First-principles data

BaAg2GeS4 [P3121] was studied in r²SCAN+rVV10, where its volume of the conventional unit cell (24 atoms) equals 577.4 Å³.
Within B3LYP, Cd5S4Se [R3m] is found to have a volume of the conventional unit cell (hexagonal axes) of 819.5 Å³, a number of formula units Z of 3 and a volume per atom of 27.32 Å³.